compound & symmetry & case & method & remark & result \\
\hline
Ni3PtSi8 & Pm-3m & - & MACE-MPA-0 (machine-learned potential) & - & volume per atom 14.2 A^3/atom \\
Hf$_2$Sn$_2$O & No. 123 & - & MACE-MPA-0 (machine-learned potential) & - & C44 31.68 GPa; polycrystalline Poisson's ratio ν (Hill average) 0.346; polycrystalline longitudinal sound velocity 3.823 km/s; transverse sound velocity v$_t$ of the polycrystalline aggregate 1.855 km/s; Θ$_D$ (elastic) 227.8 K \\
Bi$_2$OSe$_2$ & No. 36 & at 300 K & r2SCAN+rVV10 & - & 100 × F$_{cubic}$/F$_{harmonic}$ at classical thermal displacements 19; percent of heat-carrying phonon scattering due to four-phonon processes 11; Wigner coherence term as a percentage of total κ$_L$ 21 \\
VO$_3$ & No. 12 & O and V on each other's sites, charge: 0 & r2SCAN+rVV10 & ends as another defect, in which an exchanged atom lies far from the site that it was given & defect formation energy E$_{form}$ of a closely spaced antisite pair 1.97 eV \\